DFT (LDA) run on rock-salt InP (space group Fm-3m) finished: volume of the conventional unit cell (8 atoms) = 159.9 Å³
MACE-MPA-0 (machine-learned potential) run on Nb5Fe4Au (space group P4/mmm, #123) finished: volume of the conventional unit cell = 152.0 Å³, number of atoms in the cell = 10
DFT-PBEsol run on SrCaPt2Ga (space group Imm2, #44) finished: volume of the conventional unit cell = 218.7 Å³, number of formula units Z = 2
PBE+U run on Ca3VO4F (space group I4/mcm, #140) finished: volume of the conventional unit cell (Z = 4) = 473.4 Å³, volume per atom = 13.15 Å³
GFN1-xTB (tight binding) run on Ti3VC4 (space group Cmmm, #65) finished: volume of the conventional unit cell (Z = 2) = 149.4 Å³
MACE-MPA-0 (machine-learned potential) run on InGaN2 (space group Cm, #8) finished: volume of the conventional unit cell (24 atoms) = 330.3 Å³
revPBE+D3(BJ) run on K4ZnPAs (space group R3m, #160) finished: volume of the conventional unit cell (hexagonal axes, Z = 3) = 724.7 Å³
r2SCAN+rVV10 run on Cs2AgBi (space group Cmcm) finished: volume of the conventional unit cell = 680.6 Å³, number of formula units Z = 4, volume per atom = 42.54 Å³
DFT-PBEsol run on Sc4PAsBi2 (space group Imma, #74) finished: volume of the conventional unit cell = 719.0 Å³, number of formula units Z = 4, volume per atom = 22.47 Å³
DFT (r2SCAN) run on Ta2Fe3Ru (space group P6_3/mmc, #194) finished: volume of the conventional unit cell = 167.3 Å³, number of atoms in the cell = 12
HSE06+D3 run on MgMn2O8 (space group P-3m1, #164) (remark: doubtful: it relaxed to a cell whose proportions differ from the given one's by over 8%) finished: volume of the conventional unit cell (11 atoms) = 162.8 Å³
DFT (r2SCAN) run on U4Ni2C5 (space group Pmmm, #47) finished: volume of the conventional unit cell (11 atoms) = 150.2 Å³